{"formula": "Y2SiO4(CO3)", "sg": "P-1", "xc": "DFT (r2SCAN)", "a-axis CTE at room temperature [ppm/°C]": 7.4, "thermal expansion coefficient along the b axis at room temperature [ppm/°C]": 4.6, "lattice thermal expansion coefficient (1/c)(dc/dT) at room temperature [ppm/°C]": 9.3}
{"formula": "In0.5Ga0.5As0.5625P0.4375/In0.5Al0.25Ga0.25P (substrate: GaAs(001))", "xc": "HSE06 + SOC", "valence band offset Ev(In0.5Ga0.5As0.5625P0.4375) − Ev(In0.5Al0.25Ga0.25P) [eV]": 0.519, "calculated Eg(In0.5Ga0.5As0.5625P0.4375) [eV]": 1.26}
{"formula": "BaHfN2", "sg": "P4/nmm", "xc": "DFT (r2SCAN)", "high-frequency relative permittivity": 6.49, "ionic permittivity": 21.2, "refractive index n": 2.55, "birefringence Δn": 0.026, "R (below Eg)": 0.190, "αel [Å³ per formula unit]": 11.1}
{"formula": "AgAuO4Y2", "sg": "P-6m2, No. 187", "xc": "DFT (r2SCAN)", "remark": "signs depend on the cell's orientation", "d22 coefficient [pC/N]": 0.6}
{"formula": "Cu2Br13", "sg": "P-1", "xc": "r2SCAN+rVV10", "average Bader charge of Cu [e]": 0.71, "average Bader charge of Br [e]": -0.11}
{"formula": "Gd2N7P3", "sg": "P-42_1m, No. 113", "xc": "DFT (r2SCAN)", "electron effective mass mn* (density of states) [m_e]": 1.8, "conduction band effective density of states Nc at room temperature [cm⁻³]": 6.1e+19, "energy distance to the next-lowest conduction band with the same spin orientation [eV]": 0.11, "hole mass [m_e]": 1.5, "m*_DOS,h [m_e]": 1.7, "valence-band effective DOS at room temperature [cm⁻³]": 5.8e+19}
{"formula": "TiW4", "sg": "C2/m, No. 12", "case": "(20-1) surface plane", "xc": "DFT (r2SCAN)", "E_surf [J/m²]": 3.4}
{"formula": "Ca2MnCr2O8·2H2O", "sg": "P-1, No. 2", "xc": "r2SCAN+U", "net spin moment [μ_B/atom]": 0.0}
{"formula": "CEuO3", "sg": "Pnma, No. 62", "xc": "DFT (r2SCAN)", "magnetization [T]": 1.27}
{"formula": "Al3AsPSb", "sg": "P3m1, No. 156", "xc": "hybrid DFT (HSE06)", "calculated band gap [eV]": 1.1}
{"formula": "C2BiO3", "sg": "C2/m", "xc": "MACE-MPA-0+D3(BJ) (machine-learned potential)", "remark": "without LO-TO splitting", "maximum zone-center phonon frequency (no LO-TO splitting) [cm^-1]": 1750}
{"formula": "Li4MnSe8Y3", "sg": "R-3m, No. 166", "xc": "DFT (r2SCAN)", "atomic volume [Å³/atom]": 22}
{"formula": "ordered Mg0.5Hg0.5Cl2", "sg": "C2/m, No. 12", "xc": "r2SCAN+rVV10", "closest Mg–Cl contact distance [Å]": 2.52, "closest Hg–Cl contact distance [Å]": 2.65}
{"formula": "Zn3Ga10As4Te12", "sg": "P-43n", "xc": "r2SCAN+rVV10", "atomic volume [Å³/atom]": 28}
{"formula": "alpha-O2Te", "sg": "P4_12_12, No. 92", "case": "CB electrons", "xc": "HSE06 + SOC", "maximum power factor divided by relaxation time at room temperature [×10¹⁰ W/(m K² s)]": 16, "maximum power factor divided by relaxation time at 600 K [×10¹⁰ W/(m K² s)]": 38, "maximum power factor divided by relaxation time at 900 K [×10¹⁰ W/(m K² s)]": 53}
{"formula": "Al3CoHfNi2Zr2", "sg": "Amm2, No. 38", "xc": "DFT (r2SCAN)", "largest Al–ligand distance in the first coordination shell [Å]": 3.005}
{"formula": "V4MoMn5", "sg": "P4/mmm", "xc": "DFT (r2SCAN)", "bulk modulus B0 [GPa]": 97}
{"formula": "Ca2KO6Pu", "sg": "R3, No. 146", "xc": "DFT (r2SCAN)", "magnetization [T]": 0.074}
{"formula": "As3La6S2Sb", "sg": "C2/m, No. 12", "xc": "r2SCAN+rVV10", "Drude plasma energy ħΩ_p [eV]": 3.43, "RMS Fermi velocity [×10⁵ m/s]": 6.49, "ρ0λ product [×10⁻¹⁶ Ω m²]": 27.8, "lowest Drude plasma frequency [eV]": 3.35, "maximum Drude plasma frequency [eV]": 3.51, "resistivity–mean free path product along the best axis [×10⁻¹⁶ Ω m²]": 27.0}
{"formula": "trigonal BaSi2", "case": "under uniaxial strain of -2.4% in the [0001] direction", "xc": "rSCAN", "electronic density of states near the Fermi level (within about 0.2 eV) [states/eV per atom]": 0.338, "average Fermi velocity [10⁵ m/s]": 5.849}
{"formula": "Ca8Sn2Bi", "sg": "C2/m", "xc": "DFT (r2SCAN)", "Fermi-level density of states [per eV per atom]": 0.33}
{"formula": "Mn3O8P2", "sg": "P2_1/c, No. 14", "case": "calculated at 300 K", "xc": "r2SCAN+U", "cutoff frequency for 50% of the phonon heat transport [cm^-1]": 64, "cutoff frequency for 90% of the phonon heat transport [cm^-1]": 238}
{"formula": "LaRhSi", "sg": "Pnma, No. 62", "xc": "hybrid DFT (HSE06)", "calculated band gap [eV]": 0.0, "observed": "LaRhSi (cubic, P213): band gap 0 eV (a metal, no gap)"}
{"formula": "VPd3–3C-SiC (001) interface", "xc": "r2SCAN with HSE06 band edges", "remark": "this method failed its lab check", "n-type Schottky barrier height [eV]": 0.74, "p-type Schottky barrier height [eV]": 1.48}